DFT results

Task: estimate the r2SCAN result for BaLaMgSbO6 in P21/m.
Answer: magnetic moment 0.00 μB/formula unit

Task: estimate the PBEsol result for Cu₂GaFeS₄ in C2, no. 5 (remark: doubtful: it relaxed to a cell whose proportions differ from the given one's by over 8%; other calculations of this phase find no net moment).
Answer: net magnetisation 4.15 μB per formula unit

Q: What does r2SCAN give for Li3Al2H8(BH4) in P21/c?
A: The magnetic moment is 0.00 μB per formula unit.

Q: What does r²SCAN+rVV10 give for RuNi₂Cu in R3m, no. 160 (remark: doubtful; another spin order may be lower)?
A: The total spin moment is 1.46 μB per formula unit.

Q: What does r²SCAN+rVV10 give for NaTlS in P4/nmm, no. 129?
A: The M_tot per f.u. is 0.00 μ_B.

Q: What does HSE06 give for Cu2ZnSiSe3S in Cm?
A: The net magnetic moment is 0.00 μB per formula unit.

Q: What does r²SCAN+rVV10 give for LaI₂Br in Cmcm, no. 63?
A: The total spin moment is 0.00 μB per formula unit.

Task: estimate the r2SCAN result for Mg₃GaN in Pm3̄m, no. 221.
Answer: total magnetic moment 0.00 μB/formula unit